DFT results

Crystal, Symmetry, Case, Method, ΔH_f [eV/atom], expt.
tin monosulfide (SnS), P4₂/mmc, -, DFT (PBEsol), -0.2, SnS (Pnma): formation enthalpy = -100 kJ/mol (298 K)
ThHfN3, Pbam, -, r2SCAN meta-GGA, -1.7, -
Na₅Ir₂HF₁₂, C2, non-spin-polarized, r2SCAN meta-GGA, -2.3, -
RbCs₂Cl₃, P3̄m1, -, PET-OMAD-S (machine-learned potential), -2.0, -